Q: What does r²SCAN give for Pd4ScSn (C2/m, #12)?
A: The unscreened plasma energy of free electrons is 4.95 eV, the least unscreened plasma energy over polarisations is 4.41 eV, the sunlight absorbed by an opaque piece is 43 %, the daylight through a 10 nm film is 33 %, the width of hyperbolic range is 0.00 eV and the mean interband ε2 from 800 to 2500 nm is 28.

Q: What does r²SCAN+rVV10 with HSE06 band edges give for the Be_B defect in B2F2O3Sn (P31m, #157) (at the allowed chemical potentials that minimize its formation energy) (remark: further charges may be stable)?
A: The formation energy with Fermi level in mid gap is -0.14 eV.

Q: What does r²SCAN give for S as a dilute alloying solute in CGaV2 (P63/mmc, #194) (remark: it replaces Ga; with a chemical potential of -0.66 eV for the replaced atom)?
A: The heat of solution from its element is -0.30 eV.

Q: What does r²SCAN give for ScPSe (P4/nmm)?
A: The interband ε2 (0.5 eV) is 35, the interband ε2 (0.75 eV) is 6.5, the interband ε2 (1 eV) is 2.7, the interband ε2 (1.25 eV) is 2.3, the interband ε2 (1.5 eV) is 11 and the interband ε2 (2 eV) is 10.